Q: What does DFT-r2SCAN give for Be4Al5Mo3O16 [Pm]?
A: The volume per atom is 9.1 A^3/atom.

Q: What does DFT-r2SCAN give for orthorhombic Cd7NiLu [Cmcm, #63]?
A: The volume per atom is 20.3 A^3/atom.

Task: estimate the DFT-PBEsol result for TiAlN2 [P4/mmm].
Answer: volume per atom 8.9 A^3/atom

Q: What does DFT-PBE give for PbCaHf2O6 [P4/mmm]?
A: The volume per atom is 13.9 A^3/atom.